Calculated properties

Al2CrS4 in Imma by DFT-r2SCAN → log moment slope with log volume 0.27, hydrostatic bulk modulus 90.5 GPa
F-43m TiPtSn(110) on Immm Na2PtO2(001) by r2SCAN+rVV10 → work of separation 1.48 J/m², shortest distance across 1.97 Å, interface dipole 3.07 eV
TlIF₆ in R3̄m, rhombohedral by DFT-r2SCAN → field gradient Vzz (Tl) 4.68 ×10²¹ V/m², field gradient's asymmetry (Tl) 0.00, field gradient Vzz (I) -0.32 ×10²¹ V/m², field gradient's asymmetry (I) 0.00, quadrupole coupling size (I) 5.29 MHz, highest NQR line (I) 1.59 MHz
Ag2CdGeS4 in Pna21 by DFT-r2SCAN → mean electron effective mass 0.18 electron masses
C18H16ClN2OP in P-1 by r2SCAN+rVV10 shifted to the HSE06 gap → onset of direct absorption at 1 per μm 3.72 eV, calculated onset above band gap 0.01 eV, onset of direct absorption at 10 per μm 4.10 eV, direct absorption at 589 nm 0.00 per μm, efficiency of an ideal solar cell 0.5 μm thick by direct absorption 0.5 %
bismuth oxyselenide in I4/mmm, tetragonal, +2% (100) biaxial strain by DFT-PBEsol → energy relative to the unstrained cell 6.358 meV/atom, mean in-plane stress, positive in tension 2.734 GPa
InSb₂Te₄ in Cmcm, orthorhombic by r2SCAN+rVV10 → electrons per atom (filled shells, In 5s) 1.5, band centre from the Fermi level (filled shells, In 5s) -4.55 eV, electrons per atom (filled shells, In 5p) 1.6, electrons per atom (filled shells, Sb 5s) 1.9, band centre from the Fermi level (filled shells, Sb 5s) -9.02 eV, electrons per atom (filled shells, Sb 5p) 2.8
barium zinc oxide BaZn₂O₃ in Immm, orthorhombic by DFT-r2SCAN → density 6.59 g/cm³, energy above competing phases 23 meV/atom, cohesive energy 4.28 eV/atom
gadolinium silver germanide GdAgGe in P6̄2m, hexagonal by DFT-r2SCAN → mean Bader basin volume (Gd) 18.3 Å³, mean Bader basin volume (Ag) 21.2 Å³, mean Bader basin volume (Ge) 23.9 Å³
Ca-Pd-Sn compound Ca₅Pd₆Sn in Immm, orthorhombic by DFT-r2SCAN → mean Bader charge (Ca) 1.33 e, mean Bader charge (Pd) -1.16 e, mean Bader charge (Sn) 0.32 e
lead lutetium sulfide PbLu₂S₄ in Pnma, orthorhombic by DFT-r2SCAN → electron mass (along b) 0.70 m_e, electron mass (along a) 0.75 m_e, electron mass (along c) 1.5 m_e
TiGeO₄(1 0 0) slab in I4̄m2, tetragonal, 3.7 Å thick by DFT-HSE06 → surface energy 0.64 J/m²
K₂MgB₄N₄H₂₀ in I4₁/a, tetragonal, electrons by HSE06 with spin–orbit coupling → Seebeck coefficient at 900 K (doping 1e+18 per cm³) -637 μV/K, Seebeck coefficient at 900 K (doping 1e+19 per cm³) -439 μV/K, Seebeck coefficient at 900 K (doping 1e+20 per cm³) -244 μV/K, Seebeck coefficient at 900 K (doping 1e+21 per cm³) -64 μV/K
LaB₂O₄Cl(0 1 0) slab in P1̄, triclinic, Cl-terminated, with La, O and O beneath by DFT-r2SCAN → surface energy 0.69 J/m²
Cd-Au-Zn compound Cd₂AuZn₃ in R3̄m, rhombohedral by DFT-PBEsol → volume 16.7 Å³ per atom
strontium yttrium fluoride Sr₄Y₃F₁₇ in P1, triclinic by DFT-HSE06 → calculated least direct gap 8.76 eV, calculated band gap with spin-orbit coupling 8.76 eV
Ba₃La₇Cr₇Ti₃O₃₀ in P1, triclinic by r2SCAN+U → electron density of states mass 5.2 m_e, effective density of conduction states at 300 K 3e+20 per cm³, distance to the next conduction band of its spin 0.01 eV, distance to the conduction bottom of the other spin 0.03 eV, hole mass 10 m_e, hole density of states mass 9.2 m_e
GaTeSe2 in P1 by r2SCAN+rVV10 → distance to the next valence band 0.24 eV
Hf3SiC2 in P63/mmc by DFT-r2SCAN → resistivity times mean free path along worst axis 16.5 ×10⁻¹⁶ Ω m²
barium lanthanum zinc oxide BaLa₂ZnO₅ in I4/mcm, tetragonal, T/K = 300 by DFT-r2SCAN → frequency below which heat is carried in 100 nm grains (50%) 67 cm-1, frequency below which heat is carried in 100 nm grains (90%) 256 cm-1
Ba-Sr-Sn compound BaSrSn in F4̄3m, cubic by DFT-PBEsol → lowest optical phonon at the zone centre (negative if imaginary) 93.19 cm⁻¹
rubidium copper bromide Rb₄Cu₃Br₁₀ in I4/mmm, tetragonal by r2SCAN+rVV10 → nearest neighbours (Cu–Br) 2.54 Å, nearest neighbours (Rb–Br) 3.40 Å
Si(CN2)2 in Pn-3m, P on Si's site by r2SCAN with HSE06 band edges (remark: The perfect crystal gains by a distortion that a defect or a carrier set off in another calculation, so it is probably unstable at 0 K, and these numbers are for the undistorted form) → transition level above valence band (+1/-1) 3.45 eV, transition level below conduction band (+1/-1) 2.11 eV
barium lanthanum manganese selenide BaLaMn₂Se₅ in P4/mmm, tetragonal by r2SCAN with spin–orbit coupling → magnetic anisotropy constant -0.31 MJ/m³, magnetic anisotropy energy -0.23 meV per magnetic atom
C₁₀H₆O₂S₂ in P2₁/c, monoclinic by r2SCAN+rVV10 → electrons per atom (filled shells, S 3p) 3.7, band centre from the valence band top (filled shells, S 3p) -3.19 eV
413 MAX phase Ti₄AlN₃, +3% (101̄0) biaxial strain by DFT-HSE06 → calculated band gap 0.00 eV [experiment: unstrained Ti4AlN3 (P63/mmc): band gap = 0 eV (a metal, no gap)]
CTGS (catangasite), neutral oxygen-site vacancy (VO), 6g (0.08, 0.23, 0.24), oxygen-rich growth by DFT-r2SCAN → unrelaxed formation energy 5.83 eV, change of net moment 0.0 μB
Ti-Mn-Fe compound Ti₂MnFe in P4/mmm, tetragonal by r2SCAN with spin–orbit coupling → orbital moments (spins along a, Ti) -0.009 μB
Ti-Cu-In compound Ti₃Cu₂In₃ in P6̄2m, hexagonal by TM → density of states within about 0.2 eV of the Fermi level 0.728 states/eV per atom, spin polarisation near the Fermi level -39.28 %, largest spin moment on one atom 0.175 μB
La3Pd2Ge7 in P2/m by DFT-r2SCAN → field gradient Vzz (Pd) -1.45 ×10²¹ V/m², field gradient's asymmetry (Pd) 0.87, quadrupole coupling size (Pd) 23.1 MHz, highest NQR line (Pd) 6.24 MHz
Ti-Sn-Bi compound Ti₆SnBi in Pm3̄, cubic by DFT-r2SCAN → states at the Fermi level 0.97 per eV per atom
film of α-CdP₂ (100) on tetragonal CuGaSe₂ (103) by r2SCAN+rVV10 with HSE06 band edges → valence offset (film less substrate) 0.0352 eV, conduction offset (film less substrate) 0.789 eV